Computed values

Formula & Space group & Functional & Remark & Net moment [μB/formula unit] \\
\hline
ScHfTi & P6̄m2, #187 & PBE & - & 0.00 \\
LuAlO₃ & R3̄c, #167 & PBE & - & 0.00 \\
Cr₂CoP₃ & P6₃/mmc, #194 & r2SCAN & - & 0.00 \\
ZnFe2Se4 & Fd-3m & r2SCAN & not the ground state & 4.91 \\
RbTl₄Np₃O₁₂ & Im3̄m, #229 & r2SCAN & - & 0.00 \\
BaMnCrO₆ & P2₁/c, #14 & r2SCAN+U & the magnetic order is undecided & 3.00 \\
Cu5Ag2 & I4/mmm & r2SCAN & - & 0.00 \\
Tl₂PbNpI₈ & P2/m, #10 & r2SCAN+U & - & 0.00 \\
KHPO₃F & P2₁/c, #14 & r2SCAN+rVV10 & - & 0.00 \\
Ba4PtN2 & P2/m & r2SCAN+rVV10 & - & 0.00 \\
beta-MoSi2 & P6222 & r2SCAN & - & 0.00 \\
MnFePtNi & P4mm, #99 & PBE & another spin order may be lower & 7.22 \\